First-principles data

| Crystal | Space group | Method | Remark | Net moment [μB per formula unit] |
|---|---|---|---|---|
| orthorhombic ScNiBO4 | Pmc21 | r2SCAN meta-GGA | - | 0.00 |
| tetragonal Nb3Ru5B2 | P4/mbm | r2SCAN meta-GGA | - | 0.00 |
| trigonal CoPtCu | P3m1 | r2SCAN meta-GGA | another spin order may be lower | 2.20 |
| monoclinic Cu2CrInO4 | C2/m | TM | not the ground state | 0.00 |
| cubic C4H12Br4FeN | F-43m | rVV10 | another spin order may be lower | 5.00 |
| HfV2O6 | Cm | r²SCAN+U | - | 0.00 |
| tetragonal VBO4 | I-4 | r²SCAN+rVV10 | - | 0.00 |
| tetragonal MnFeHfSi2 | I-4m2 | DFT (PBEsol) | another spin order may be lower | 2.96 |
| orthorhombic Y2Ge3 | Fmmm | r2SCAN meta-GGA | - | 0.00 |
| orthorhombic Fe5CoZn2 | Pbam | WC | another spin order may be lower | 14.24 |
| tetragonal GeWTe3 | P4/nmm | r²SCAN+rVV10 | - | 0.00 |
| α-lead tetrafluorostannate | P4/nmm | r²SCAN+rVV10 | - | 0.00 |